Simulation summary

Within r2SCAN+rVV10, rhombohedral tin telluride is found to have a gap slope with pressure of -127 meV/GPa, a calculated gap slope with log volume of 4.57 eV, a calculated least direct gap slope with log volume of 4.33 eV and a hydrostatic bulk modulus of 36.0 GPa. Experimentally, SnTe (cubic, Fm-3m) has a bulk modulus of 45.7 GPa (single crystal, 80 K, from single-crystal elastic constants).
Within r2SCAN+rVV10, YAgP2Se6 in P-31c is found to have a gap slope with pressure of -65.4 meV/GPa, a calculated gap slope with log volume of 1.51 eV, a calculated least direct gap slope with log volume of 1.42 eV and a hydrostatic bulk modulus of 23.1 GPa.
Within r2SCAN+rVV10, C17H16N2S in P-1 is found to have a gap slope with pressure of -54.2 meV/GPa, a calculated gap slope with log volume of 0.64 eV, a calculated least direct gap slope with log volume of 0.67 eV and a hydrostatic bulk modulus of 11.9 GPa.
Ba3Bi2 intermetallic in P-3m1 was studied in r2SCAN+rVV10, where its gap slope with pressure equals -96.7 meV/GPa, its calculated gap slope with log volume equals 2.53 eV and its hydrostatic bulk modulus equals 26.2 GPa.
strontium cobaltite (SrCoO3) in C2/c was studied in r2SCAN+U, where its gap slope with pressure equals -6.6 meV/GPa, its calculated gap slope with log volume equals 0.63 eV, its calculated least direct gap slope with log volume equals 0.62 eV, its log moment slope with log volume equals 0.57 and its hydrostatic bulk modulus equals 96.1 GPa.
copper niobium vanadium telluride (Cu6NbVTe8) in P-42m was studied in r2SCAN+rVV10, where its gap slope with pressure equals -7.0 meV/GPa, its calculated gap slope with log volume equals 0.27 eV and its hydrostatic bulk modulus equals 37.8 GPa.
Within r²SCAN, cubic perovskite NdAlO3 in Pm-3m (remark: 4f levels left out) is found to have a gap slope with pressure of 6.3 meV/GPa, a calculated gap slope with log volume of -1.38 eV, a calculated least direct gap slope with log volume of -0.93 eV and a hydrostatic bulk modulus of 219 GPa.
manganese zirconium tin oxide (MnZrSnO6) in P4_2nm was studied in r2SCAN+U, where its gap slope with pressure equals 34.0 meV/GPa, its calculated gap slope with log volume equals -7.25 eV, its calculated least direct gap slope with log volume equals -7.25 eV, its log moment slope with log volume equals 0.59 and its hydrostatic bulk modulus equals 213 GPa.